ullmannite-type IrSbSe / r2SCAN (remark: signs depend on the cell's orientation) / bare electronic contribution to r41 0.04 pm/V
potassium thioantimonate (#217) / r2SCAN and r2SCAN+rVV10 (remark: signs depend on the cell's orientation) / bare electronic contribution to r41 -3.45 pm/V
lithium barium orthosilicate (#185) / r2SCAN (remark: signs depend on the cell's orientation) / bare electronic contribution to r33 0.96 pm/V / bare electronic contribution to r51 -0.25 pm/V / bare electronic contribution to r13 -0.25 pm/V
KNaTeO3·3H2O (#159) / r2SCAN (remark: signs depend on the cell's orientation) / bare electronic contribution to r13 0.09 pm/V / bare electronic contribution to r33 0.46 pm/V / bare electronic contribution to r51 0.09 pm/V / bare electronic contribution to r11 -0.03 pm/V
ZnNa2Si3O8 (#4) / r2SCAN (remark: signs depend on the cell's orientation) / bare electronic contribution to r32 -0.10 pm/V / bare electronic contribution to r12 -0.06 pm/V / bare electronic contribution to r61 -0.05 pm/V / bare electronic contribution to r22 0.01 pm/V / bare electronic contribution to r52 -0.05 pm/V / bare electronic contribution to r41 -0.05 pm/V
chalcopyrite BeSiP2 / r2SCAN (remark: signs depend on the cell's orientation) / bare electronic contribution to r63 -1.07 pm/V / bare electronic contribution to r41 -1.06 pm/V